formula & symmetry & case & functional & result & expt. \\
\hline
CsBiCd2Br8 & C2/m, No. 12 & - & r2SCAN+rVV10 & principal EFG component V_zz at the Cs site -7.20 ×10²¹ V/m²; Cs-site field-gradient asymmetry parameter 0.61; Cs quadrupolar coupling magnitude 0.597 MHz; highest ν_NQR(Cs) 0.123 MHz; principal EFG component V_zz at the Bi site -2.87 ×10²¹ V/m²; Bi-site field-gradient asymmetry parameter 0.42 & - \\
LiZnGe & Imm2, No. 44 & - & r2SCAN & ΔH_f -0.23 eV/atom & - \\
TmRh3C & Pm-3m, No. 221 & (110) slab, half a plane of Rh termination above TmRhC & r2SCAN & outward relaxation of surface Rh atoms relative to the slab center -0.21 Å & - \\
rock-salt hafnium nitride & Fm-3m, No. 225 & shear strain of +1.8% between the [001] and [110] directions & vdW-DF3-opt2 & computed band gap 0.00 eV & unstrained HfN (Fm-3m): band gap 0 eV (a metal, no gap) \\
ZrTi2PdO & I4/mcm, No. 140 & - & r2SCAN & Ti quadrupolar coupling magnitude 10.2 MHz; highest ν_NQR(Ti) 2.14 MHz; principal EFG component V_zz at the O site 1.34 ×10²¹ V/m²; O-site field-gradient asymmetry parameter 0.00; O quadrupolar coupling magnitude 0.831 MHz; highest ν_NQR(O) 0.249 MHz & - \\
In7As2Sb5 & R3m & -1.5% uniaxial strain along [11-20] & PET-MAD-S 1.6 (machine-learned potential) & lowest zone-centre optic mode frequency (negative when imaginary) 20.98 1/cm & - \\
Li2Mg6Pd & P-3m1, No. 164 & - & r2SCAN & mean net atomic charge of Li from Bader analysis 0.83 e; mean net atomic charge of Pd from Bader analysis -4.01 e & - \\
C8HCsN4O2 & P-1, No. 2 & - & HSE06 & ion-clamped dielectric constant 2.95; optical index n 1.72; optical birefringence 0.483; optical reflectivity at photon energies below E_g 0.070; α_el 21.3 Å³ per formula unit & - \\